{"formula": "dolomite-type BaTi(BO3)2", "xc": "r²SCAN", "computed Kane energy of the transition across the least direct gap [eV]": 0.00}
{"formula": "Sn12PoS23", "sg": "R3, #146", "case": "gap: HSE06, wavelength: 589, thickness: 500", "xc": "r²SCAN", "computed Kane energy of the transition across the least direct gap [eV]": 0.04}